EuFe4Al8 (I4/mmm): calculated and measured properties

Lattice constant a: measured: 8.846 Å (CeMn4Al8 type) | calculated: DFT-PBEsol 8.672 Å; PBE+U 8.793 Å
Lattice constant c: measured: 5.084 Å (CeMn4Al8 type) | calculated: DFT-PBEsol 4.978 Å; PBE+U 5.055 Å